Computed values

DFT (r2SCAN) predicts that monoclinic Al3AgSr2 in Cm has a plasma energy of 3.5 eV, a root mean square Fermi speed of 0.42 ×10⁶ m/s, a states of both spins at Fermi level of 0.67 per eV per atom, an electron phonon coupling lambda of 0.53, a transport electron phonon coupling of 0.55 and a phonon energy below which half of the transport coupling lies of 14 meV.
hybrid DFT (HSE06) predicts that monoclinic IrPdBa2O6 in C2/m has a sizes of the largest moments within atomic spheres (Ir) of 0.54 μB.